We ran r²SCAN on Zr$_{2}$Ti$_{2}$SnSb (space group I4mm, tetragonal) and found that its unit cell volume is 248.9 Å³ and its number of atoms in the cell is 12.

We ran r2SCAN+D3(BJ)-ATM on BaPdO$_{3}$ (space group C2/m, monoclinic) and found that its unit cell volume (Z = 4) is 295.5 Å³.

We ran GGA-PBEsol on Pt5In3 (space group Pbam) and found that its unit cell volume is 265.9 Å³ and its number of formula units Z is 2.

When ThCr2Si2-type SrRh$_{2}$As$_{2}$ is calculated with vdW-DF3-opt1, the unit cell volume (Z = 2) is 195.7 Å³.